Calculated properties

Within DFT-PBEsol, Cu2ZnGeSeS2Te (Cm) is found to have a Γ-point frequency of the computational cell's topmost phonon branch of 314.1 1/cm and a Cu2ZnGeS3Te–Cu2ZnGeSe3Te mixing energy (Cm endmembers as reference) of 9.001 meV per atom.
Within DFT-r2SCAN, Sc2SiGeO7 (No. 8) is found to have a Γ-point frequency of the computational cell's topmost phonon branch of 1105 1/cm.
TiSe (titanium monoselenide) (No. 187) was studied in DFT-PBEsol, where its Γ-point frequency of the computational cell's topmost phonon branch equals 315.5 1/cm.
Within GFN1-xTB (tight binding), Bi2TeSe2 (No. 12) is found to have a Γ-point frequency of the computational cell's topmost phonon branch of 195.3 1/cm and a Bi2Te3–Bi2Se3 mixing energy (R-3m endmembers as reference) of -7.388 meV per atom.
Within SevenNet-0+D3(BJ) (machine-learned potential), CaCd3F4Cl4 (No. 6) is found to have a Γ-point frequency of the computational cell's topmost phonon branch of 337.1 1/cm and a CdFCl–CaFCl mixing energy (R-3m endmembers as reference) of -4.793 meV per atom.
SrTiO3 (STO) (No. 148) was studied in DFT-r2SCAN, where its Γ-point frequency of the computational cell's topmost phonon branch equals 701.4 1/cm.
InSeS2 (No. 1) was studied in HSE06+D3(BJ), where its Γ-point frequency of the computational cell's topmost phonon branch equals 384.1 1/cm and its InSe3–InS3 mixing energy (P1 endmembers as reference) equals -2.649 meV per atom.
Within MACE-MPA-0+D3(BJ) (machine-learned potential), As3SeS2Cl3 (No. 146) is found to have a Γ-point frequency of the computational cell's topmost phonon branch of 309.4 1/cm and an AsSeCl–AsSCl mixing energy (P3m1 endmembers as reference) of -1.993 meV per atom.